Within r²SCAN+SOC, p-type transport in Tb$_{2}$O$_{2}$Te (terbium oxytelluride) (space group I4/mmm, no. 139) is found to have a Seebeck coefficient at 300 K and a carrier concentration of 1e+18 cm⁻³ of 625 μV K⁻¹, a Seebeck coefficient at 300 K and a carrier concentration of 1e+19 cm⁻³ of 427 μV K⁻¹, a Seebeck coefficient at 300 K and a carrier concentration of 1e+20 cm⁻³ of 233 μV K⁻¹ and a Seebeck coefficient at 300 K and a carrier concentration of 1e+21 cm⁻³ of 69 μV K⁻¹. Within r²SCAN+SOC, p-type transport in CuInS$_{2}$ (copper indium sulfide) (space group Pna2$_{1}$, no. 33) (remark: The undoped crystal's own electrons and holes change the coefficient by 10 μV/K or more up to 10¹⁹ per cm³ at 600 K and up to 10²⁰ at 900 K, and the second set's often at heavier doping and lower temperature too. Those values, of which some even have their sign reversed, hang on the gap, and on giving electrons and holes the same relaxation time. r2SCAN usually makes a gap too narrow. HSE06 gives these bands a gap of 1.21 eV) is found to have a Seebeck coefficient at 300 K and a carrier concentration of 1e+18 cm⁻³ of 583 μV K⁻¹, a Seebeck coefficient at 300 K and a carrier concentration of 1e+19 cm⁻³ of 388 μV K⁻¹, a Seebeck coefficient at 300 K and a carrier concentration of 1e+20 cm⁻³ of 208 μV K⁻¹ and a Seebeck coefficient at 300 K and a carrier concentration of 1e+21 cm⁻³ of 78 μV K⁻¹. Within HSE06+SOC, mobile electrons in SrCa$_{2}$PN (space group P4/mmm, no. 123) is found to have a Seebeck coefficient at 300 K and a carrier concentration of 1e+18 cm⁻³ of -358 μV K⁻¹, a Seebeck coefficient at 300 K and a carrier concentration of 1e+19 cm⁻³ of -173 μV K⁻¹ and a Seebeck coefficient at 300 K and a carrier concentration of 1e+20 cm⁻³ of -53 μV K⁻¹. Within r²SCAN+SOC, mobile electrons in Ba$_{3}$(BO$_{3}$)As (space group P6$_{3}$/mmc, no. 194) is found to have a Seebeck coefficient at 300 K and a carrier concentration of 1e+18 cm⁻³ of -573 μV K⁻¹ and a Seebeck coefficient at 300 K and a carrier concentration of 1e+19 cm⁻³ of -376 μV K⁻¹. P-type transport in Ca$_{4}$Bi$_{6}$O$_{13}$ (space group Amm2, no. 38) was studied in r²SCAN+SOC, where its Seebeck coefficient at 300 K and a carrier concentration of 1e+18 cm⁻³ equals 562 μV K⁻¹, its Seebeck coefficient at 300 K and a carrier concentration of 1e+19 cm⁻³ equals 366 μV K⁻¹, its Seebeck coefficient at 300 K and a carrier concentration of 1e+20 cm⁻³ equals 190 μV K⁻¹ and its Seebeck coefficient at 300 K and a carrier concentration of 1e+21 cm⁻³ equals 80 μV K⁻¹. Mobile electrons in post-perovskite sodium magnesium fluoride was studied in r²SCAN+SOC, where its Seebeck coefficient at 300 K and a carrier concentration of 1e+18 cm⁻³ equals -415 μV K⁻¹, its Seebeck coefficient at 300 K and a carrier concentration of 1e+19 cm⁻³ equals -224 μV K⁻¹ and its Seebeck coefficient at 300 K and a carrier concentration of 1e+20 cm⁻³ equals -74 μV K⁻¹. Within HSE06+SOC, mobile electrons in ScSbSe$_{3}$ (space group P2$_{1}$/m, no. 11) is found to have a Seebeck coefficient at 300 K and a carrier concentration of 1e+18 cm⁻³ of -504 μV K⁻¹, a Seebeck coefficient at 300 K and a carrier concentration of 1e+19 cm⁻³ of -306 μV K⁻¹, a Seebeck coefficient at 300 K and a carrier concentration of 1e+20 cm⁻³ of -118 μV K⁻¹ and a Seebeck coefficient at 300 K and a carrier concentration of 1e+21 cm⁻³ of -25 μV K⁻¹. P-type transport in Li$_{4}$(BH$_{4}$)(NH$_{2}$)$_{3}$ (space group I2$_{1}$3, no. 199) was studied in r²SCAN+SOC (remark: The holes are so heavy that they may hop rather than move in bands, which the calculation assumes), where its Seebeck coefficient at 300 K and a carrier concentration of 1e+18 cm⁻³ equals 756 μV K⁻¹, its Seebeck coefficient at 300 K and a carrier concentration of 1e+19 cm⁻³ equals 557 μV K⁻¹, its Seebeck coefficient at 300 K and a carrier concentration of 1e+20 cm⁻³ equals 359 μV K⁻¹ and its Seebeck coefficient at 300 K and a carrier concentration of 1e+21 cm⁻³ equals 165 μV K⁻¹. P-type transport in BaAg$_{2}$Se$_{2}$ (space group P$\bar{3}$m1, no. 164) was studied in HSE06+SOC, where its Seebeck coefficient at 300 K and a carrier concentration of 1e+18 cm⁻³ equals 421 μV K⁻¹, its Seebeck coefficient at 300 K and a carrier concentration of 1e+19 cm⁻³ equals 242 μV K⁻¹, its Seebeck coefficient at 300 K and a carrier concentration of 1e+20 cm⁻³ equals 126 μV K⁻¹ and its Seebeck coefficient at 300 K and a carrier concentration of 1e+21 cm⁻³ equals 53 μV K⁻¹. Holes in CsGeTaS5 (space group P-1) was studied in r²SCAN+SOC (remark: The undoped crystal's own electrons and holes change the coefficient by 10 μV/K or more up to 10¹⁸ per cm³ at 900 K, and the second set's often at heavier doping and lower temperature too. Those values hang on the gap, and on giving electrons and holes the same relaxation time. r2SCAN usually makes a gap too narrow. HSE06 gives these bands a gap of 1.70 eV), where its Seebeck coefficient at 300 K and a carrier concentration of 1e+18 cm⁻³ equals 640 μV K⁻¹, its Seebeck coefficient at 300 K and a carrier concentration of 1e+19 cm⁻³ equals 442 μV K⁻¹, its Seebeck coefficient at 300 K and a carrier concentration of 1e+20 cm⁻³ equals 250 μV K⁻¹ and its Seebeck coefficient at 300 K and a carrier concentration of 1e+21 cm⁻³ equals 97 μV K⁻¹. Mobile electrons in WO$_{3}$ (tungsten trioxide) (space group Pnma, no. 62) was studied in HSE06+SOC, where its Seebeck coefficient at 300 K and a carrier concentration of 1e+18 cm⁻³ equals -409 μV K⁻¹, its Seebeck coefficient at 300 K and a carrier concentration of 1e+19 cm⁻³ equals -240 μV K⁻¹, its Seebeck coefficient at 300 K and a carrier concentration of 1e+20 cm⁻³ equals -163 μV K⁻¹ and its Seebeck coefficient at 300 K and a carrier concentration of 1e+21 cm⁻³ equals -48 μV K⁻¹. Mobile electrons in C$_{14}$H$_{8}$Ag$_{2}$N$_{8}$ (space group P$\bar{1}$, no. 2) was studied in r²SCAN+SOC, where its Seebeck coefficient at 300 K and a carrier concentration of 1e+18 cm⁻³ equals -560 μV K⁻¹, its Seebeck coefficient at 300 K and a carrier concentration of 1e+19 cm⁻³ equals -363 μV K⁻¹, its Seebeck coefficient at 300 K and a carrier concentration of 1e+20 cm⁻³ equals -178 μV K⁻¹ and its Seebeck coefficient at 300 K and a carrier concentration of 1e+21 cm⁻³ equals -51 μV K⁻¹.